Calculated properties

As1 C1 Cu1 Li2 O7 [P2$_{1}$/m] / r2SCAN meta-GGA / net magnetic moment: 0.00 μB per formula unit
Mg1 Pb1 Se2 [R$\bar{3}$m] / r²SCAN+rVV10 / magnetic moment per formula unit: 0.00 μB
Br4 Sn1 Sr1 [C2/m] / HSE06 hybrid DFT / magnetic moment per formula unit: 0.00 μB
MgCu2-type YFe$_{2}$ / rVV10 / total moment μ$_{tot}$: 2.89 μB per formula unit